Calculated properties

1. hexagonal LaGaBi2 (P6/mmm), (30-31) surface plane: RPBE adsorption energy of O by RPBE -0.71 eV, adsorption energy of CO by RPBE -0.52 eV, adsorption energy of O less that of CO by RPBE -0.19 eV